compound	symmetry	method	result
Zn4AsPN6	Cm	PBEsol+D3(BJ)	conventional cell volume (24 atoms) 258.6 Å³
Ca3In2As4	Pnnm	PBEsol	conventional cell volume 452.1 Å³; number of atoms in the cell 18; volume per atom 25.12 Å³
orthorhombic B2NbTa	Amm2, #38	PBEsol	conventional cell volume (8 atoms) 89.28 Å³
rhombohedral Hg5MgSe6	R32, #155	r2SCAN	conventional cell volume (hexagonal axes, 36 atoms) 1043 Å³; volume per atom 28.96 Å³
diamond-cubic Ge	Fd-3m, #227	AM05	conventional cell volume 188.8 Å³; number of atoms in the cell 8
monoclinic BrFFe	Cm, #8	r2SCAN+rVV10	conventional cell volume 114.2 Å³; number of formula units Z 2
monoclinic B2CoF2O3	Cm, #8	r2SCAN+rVV10	conventional cell volume 153.4 Å³; number of formula units Z 2
Bi2Ga2Se3Te3	R3m	rev-vdW-DF2	conventional cell volume (hexagonal axes) 840.9 Å³; number of formula units Z 3
ZrTiSi4	P-1	r2SCAN	conventional cell volume 187.1 Å³; number of formula units Z 2
trigonal F6InNaSn	P312, #149	HSE06	conventional cell volume 171.0 Å³; number of atoms in the cell 9
orthorhombic Ta2W3	Fmmm, #69	PET-MAD-S 1.6 (machine-learned potential)	conventional cell volume (20 atoms) 333.4 Å³
trirutile-type F6Li2Ti	-	r2SCAN	conventional cell volume (Z = 2) 189.7 Å³; volume per atom 10.54 Å³
Rb2Fe2Cl7	C2/m	r2SCAN+U+rVV10	conventional cell volume 706.4 Å³; number of formula units Z 2
orthorhombic Ga4MoTi3	Pmn2_1, #31	r2SCAN	conventional cell volume (Z = 2) 245.6 Å³
cubic SeTe7Zn8	F-43m, #216	r2SCAN+rVV10	conventional cell volume (64 atoms) 1754 Å³
triclinic C2H9NO6P2	P-1, #2	r2SCAN+rVV10	conventional cell volume 347.6 Å³; number of atoms in the cell 40; volume per atom 8.690 Å³
orthorhombic HfO9Pb3Ti2	Pmm2, #25	PW91	conventional cell volume 204.9 Å³; number of atoms in the cell 15; volume per atom 13.66 Å³
tetragonal AlCo2Ta	P4/mmm, #123	PBEsol	conventional cell volume (4 atoms) 49.88 Å³; volume per atom 12.47 Å³
trigonal MoTaW	P3m1, #156	MACE-MPA-0 (machine-learned potential)	conventional cell volume (3 atoms) 49.70 Å³; volume per atom 16.57 Å³
CsAgCdTe2	I-4m2	r2SCAN+rVV10	conventional cell volume 331.3 Å³; number of atoms in the cell 10
tetragonal AsCa4Sn	P4/mmm, #123	r2SCAN+D3(BJ)	conventional cell volume (Z = 1) 187.4 Å³
trigonal As4CaMg5	P-3m1, #164	r2SCAN	conventional cell volume (10 atoms) 222.2 Å³; volume per atom 22.22 Å³
rhombohedral BiCl6K	R-3m, #166	PBEsol	conventional cell volume (hexagonal axes) 792.5 Å³; number of formula units Z 3; volume per atom 33.02 Å³
monoclinic GeSi3	P2/m, #10	PET-OMat-S (machine-learned potential)	conventional cell volume 169.1 Å³; number of formula units Z 2; volume per atom 21.13 Å³
tetragonal CdHg2	I4/mmm, #139	rVV10	conventional cell volume 153.7 Å³; number of formula units Z 2
cubic Ba2GaNbO6	Fm-3m, #225	r2SCAN+D3(BJ)	conventional cell volume (40 atoms) 519.7 Å³
GaAlInBP4	Pm	PET-OMat-S+D3(BJ) (machine-learned potential)	conventional cell volume (8 atoms) 149.7 Å³
monoclinic Hg2Pb2SeTe3	Pm, #6	SevenNet-0 (machine-learned potential)	conventional cell volume 282.1 Å³; number of formula units Z 1
monoclinic Pd2SSe3	P2_1, #4	rev-vdW-DF2	conventional cell volume 250.3 Å³; number of formula units Z 2
B2 LuZn	-	r2SCAN+SOC	conventional cell volume 41.62 Å³; number of formula units Z 1; volume per atom 20.81 Å³
tetragonal Cl2LiNa	P4/mmm, #123	PBE	conventional cell volume 81.44 Å³; number of atoms in the cell 4
β-Cl4Se	-	r2SCAN+rVV10	conventional cell volume 2104 Å³; number of atoms in the cell 80; volume per atom 26.30 Å³